Computed values

| compound | space group | functional | result |
|---|---|---|---|
| tetragonal TiNiCu | I4mm, #107 | DFT (r2SCAN) | optical dielectric constant (real part, 633 nm) 15; imaginary relative permittivity (2nk) at 633 nm 20 |
| Sr2AsN2 | C2/m | r2SCAN shifted to the HSE06 gap | theoretical E$_{onset}$ − E$_{g}$ 0.28 eV; threshold energy for direct absorption of 10 per micrometer 1.12 eV; coefficient of direct absorption for 589 nm light 43 per μm; theoretical maximum power conversion efficiency of a 0.5 μm thick solar cell from direct absorption 21.7 % |